Crystal & Space group & Functional & Remark & Result \\
\hline
LiAg$_{4}$F$_{5}$ & I4 & HSE06 & - & theoretical direct gap E$_{g}$^dir 1.78 eV; theoretical band gap in the presence of spin-orbit coupling 1.65 eV \\
HfTa$_{3}$C$_{2}$As$_{2}$ & P3m1 & PBEsol & - & bulk modulus K 224 GPa \\
MoCrSi$_{4}$ & C2/m & r2SCAN & - & E$_{f}$ -0.34 eV per atom \\
lead(II) selenide (PbSe) & Cmcm & r²SCAN+SOC & The undoped crystal's own electrons and holes change the coefficient by 10 μV/K or more up to 10¹⁹ per cm³ at 900 K, and the second set's often at heavier doping and lower temperature too. Those values hang on the gap, and on giving electrons and holes the same relaxation time. r2SCAN usually makes a gap too narrow. HSE06 gives these bands a gap of 0.88 eV & S$_{undoped}$(600 K) with DOS scattering -99 μV/K; S$_{undoped}$(900 K) with DOS scattering -68 μV/K \\